DFT results

Crystal & Space group & Method & Remark & E_mix (ref. BaO and CaO, both Fm3̄m) [meV atom⁻¹] \\
\hline
tetragonal BaCaO₂ & No. 123 & DFT-PBEsol & doubtful: two programs disagree under PBEsol & 202.1 \\